Calculated properties

vanadium niobium hafnium nitride V3NbHf2N6 in P3m1
functional: PBEsol+DMFT
long-time d-shell moment in the paramagnet (maximum over sites): 1.863 Bohr magnetons
maximum instantaneous local moment of a d shell: 2.387 Bohr magnetons

Ca3Fe2PbO9 in P-3m1, on the lattice of Ba3Fe2PbO9
functional: PBEsol+DMFT
long-time d-shell moment in the paramagnet (maximum over sites): 3.807 Bohr magnetons
maximum instantaneous local moment of a d shell: 3.962 Bohr magnetons

hafnium ruthenium aluminum carbide Hf4RuAlC2 in P-6m2
functional: PBEsol+DMFT
long-time d-shell moment in the paramagnet (maximum over sites): 0.145 Bohr magnetons
maximum instantaneous local moment of a d shell: 1.490 Bohr magnetons
mass enhancement m*/m: 1.089

Mn3Co5 in Pmm2
functional: PBEsol+DMFT
long-time d-shell moment in the paramagnet (maximum over sites): 0.621 Bohr magnetons
maximum instantaneous local moment of a d shell: 2.159 Bohr magnetons
mass enhancement m*/m: 1.643

Y2TiFe3Ge4 in C222, on the lattice of Y2MnFe3Ge4
functional: PBEsol+DMFT
long-time d-shell moment in the paramagnet (maximum over sites): 1.260 Bohr magnetons
maximum instantaneous local moment of a d shell: 2.027 Bohr magnetons
mass enhancement m*/m: 2.283

rubidium indium titanium chloride RbIn2TiCl6 in R3, -0.75% (0001) biaxial strain
functional: PBEsol+DMFT
long-time d-shell moment in the paramagnet (maximum over sites): 0.991 Bohr magnetons
maximum instantaneous local moment of a d shell: 1.388 Bohr magnetons

intermetallic CoNiPd in Imm2
functional: PBEsol+DMFT
long-time d-shell moment in the paramagnet (maximum over sites): 1.680 Bohr magnetons
maximum instantaneous local moment of a d shell: 1.903 Bohr magnetons

niobium silicide NbSi2 in Cmcm
functional: PBEsol+DMFT
long-time d-shell moment in the paramagnet (maximum over sites): 0.089 Bohr magnetons
maximum instantaneous local moment of a d shell: 1.704 Bohr magnetons
mass enhancement m*/m: 1.061

HfMoSe2Te2 in P-3m1, on the lattice of HfZrSe2Te2
functional: PBEsol+DMFT
long-time d-shell moment in the paramagnet (maximum over sites): 0.671 Bohr magnetons
maximum instantaneous local moment of a d shell: 2.026 Bohr magnetons
mass enhancement m*/m: 1.598

intermetallic V2Mn3Ru3 in R3m
functional: PBEsol+DMFT
long-time d-shell moment in the paramagnet (maximum over sites): 3.488 Bohr magnetons
maximum instantaneous local moment of a d shell: 3.676 Bohr magnetons

NiAs-type NbS, +3% [1-100] uniaxial strain
functional: PBEsol+DMFT
long-time d-shell moment in the paramagnet (maximum over sites): 0.139 Bohr magnetons
maximum instantaneous local moment of a d shell: 1.697 Bohr magnetons
mass enhancement m*/m: 1.130

intermetallic Ti2IrGa3 in R-3m
functional: PBEsol+DMFT
long-time d-shell moment in the paramagnet (maximum over sites): 0.236 Bohr magnetons
maximum instantaneous local moment of a d shell: 1.640 Bohr magnetons
mass enhancement m*/m: 1.202

intermetallic FeCu2 in P21/m, +3% shear deformation between [100] and [010]
functional: PBEsol+DMFT
remark: not the ground state
long-time d-shell moment in the paramagnet (maximum over sites): 2.213 Bohr magnetons
maximum instantaneous local moment of a d shell: 2.535 Bohr magnetons

titanium tungsten carbide Ti2W2C3 in R3m, point defect Hf_Ti (3-fold site), on 1 of 8 sublattice sites
functional: PBEsol+DMFT
long-time d-shell moment in the paramagnet (maximum over sites): 0.113 Bohr magnetons
maximum instantaneous local moment of a d shell: 1.537 Bohr magnetons

RuF2I2 in Cmmm
functional: PBEsol+DMFT
remark: not the ground state
long-time d-shell moment in the paramagnet (maximum over sites): 0.711 Bohr magnetons
maximum instantaneous local moment of a d shell: 1.602 Bohr magnetons
mass enhancement m*/m: 1.726

intermetallic ZrSc2Ir6Co3 in C2/m
functional: PBEsol+DMFT
long-time d-shell moment in the paramagnet (maximum over sites): 0.776 Bohr magnetons
maximum instantaneous local moment of a d shell: 1.631 Bohr magnetons
mass enhancement m*/m: 1.593